bismuth pyrotitanate (Bi2Ti2O7) in P41212 / a learned potential, on a structure that the potential relaxed and DFT didn't / V_MLIP (MLIP-relaxed geometry, not DFT-relaxed): 12.71 Å^3/atom / MLIP formation energy (MLIP-relaxed structure, no DFT relaxation): -2.324 eV/atom / ML-potential decomposition energy (negative if stable, structure relaxed by the potential and not by DFT): 35 meV atom⁻¹
BiLa9P6S2 in R-3 / a learned potential, on a structure that the potential relaxed and DFT didn't / V_MLIP (MLIP-relaxed geometry, not DFT-relaxed): 27.51 Å^3/atom / MLIP formation energy (MLIP-relaxed structure, no DFT relaxation): -1.863 eV/atom / ML-potential decomposition energy (negative if stable, structure relaxed by the potential and not by DFT): 29 meV atom⁻¹
TaNi3Te2 in Pnma / a learned potential, on a structure that the potential relaxed and DFT didn't / V_MLIP (MLIP-relaxed geometry, not DFT-relaxed): 16.30 Å^3/atom / MLIP formation energy (MLIP-relaxed structure, no DFT relaxation): -0.187 eV/atom / ML-potential decomposition energy (negative if stable, structure relaxed by the potential and not by DFT): 181 meV atom⁻¹
TaRuO4 in Cmmm / a learned potential, on a structure that the potential relaxed and DFT didn't / V_MLIP (MLIP-relaxed geometry, not DFT-relaxed): 11.12 Å^3/atom / MLIP formation energy (MLIP-relaxed structure, no DFT relaxation): -2.107 eV/atom / ML-potential decomposition energy (negative if stable, structure relaxed by the potential and not by DFT): 98 meV atom⁻¹
V3LaN5 in Cmcm / a learned potential, on a structure that the potential relaxed and DFT didn't / V_MLIP (MLIP-relaxed geometry, not DFT-relaxed): 10.35 Å^3/atom / MLIP formation energy (MLIP-relaxed structure, no DFT relaxation): -0.952 eV/atom / ML-potential decomposition energy (negative if stable, structure relaxed by the potential and not by DFT): 228 meV atom⁻¹
WTaC2 in R3m / a learned potential, on a structure that the potential relaxed and DFT didn't / V_MLIP (MLIP-relaxed geometry, not DFT-relaxed): 10.73 Å^3/atom / MLIP formation energy (MLIP-relaxed structure, no DFT relaxation): -0.310 eV/atom / ML-potential decomposition energy (negative if stable, structure relaxed by the potential and not by DFT): 153 meV atom⁻¹
Zn3Au2 in P4132 / a learned potential, on a structure that the potential relaxed and DFT didn't / V_MLIP (MLIP-relaxed geometry, not DFT-relaxed): 16.00 Å^3/atom / MLIP formation energy (MLIP-relaxed structure, no DFT relaxation): -0.118 eV/atom / ML-potential decomposition energy (negative if stable, structure relaxed by the potential and not by DFT): 127 meV atom⁻¹
Hf2Mn3Pd in P63/mmc / a learned potential, on a structure that the potential relaxed and DFT didn't / V_MLIP (MLIP-relaxed geometry, not DFT-relaxed): 15.21 Å^3/atom / MLIP formation energy (MLIP-relaxed structure, no DFT relaxation): -0.295 eV/atom / ML-potential decomposition energy (negative if stable, structure relaxed by the potential and not by DFT): 95 meV atom⁻¹